DFT results

triclinic Al2CrS4 (P-1, triclinic) was studied in r2SCAN+SOC, where its orbital moment μL of Cr for spins parallel to [1 0.51 −0.35] equals -0.027 μ_B.